Simulation summary

## monoclinic TiS3(001) with a cubic SrHg(110) overlayer
r2SCAN+rVV10 results
minimum interfacial distance: 2.80 Å
potential step due to the interface dipole: -2.19 eV

## I4/mmm ZrH2(112) on Ima2 Ca2Al2O5(110)
r2SCAN+rVV10 results
minimum interfacial distance: 2.08 Å
potential step due to the interface dipole: 2.04 eV